DFT results

Q: What does HSE06 give for NaLi₂Bi in Fm-3m, cubic?
A: The theoretical band gap is 0.85 eV.

Q: What does r2SCAN+U give for Mn₁₃O₁₆(PO₄)₂ in I-4c2, tetragonal?
A: The formation energy is -2.12 eV/atom.

Q: What does r2SCAN give for TaNbO₄(010) surface in C2/m, monoclinic?
A: The surface energy is 1.12 J/m2.

Task: estimate the r2SCAN result for MgVCrCuZnSn in P1, triclinic.
Answer: formation energy 0.04 eV/atom